Task: estimate the r²SCAN + SOC result for monoclinic Cr2TiSe4 (chromium titanium selenide) (#12).
Answer: μ₀H_a 0.47 T, magnetic hardness parameter √(K/(μ₀M_s²)) 0.60, theoretical maximum energy product 85 kJ/m³ and spin-only magnetisation 0.66 T